CaNiRuGe2 [I-4m2]
functional: HSE06
mean density of states in a window of roughly ±0.2 eV centred on E<sub>F</sub>: 0.240 states/eV per atom

K<sub>3</sub>Pb<sub>2</sub>NpSe<sub>6</sub> [#12]
functional: r2SCAN+rVV10
enthalpy of formation: -1.23 eV/atom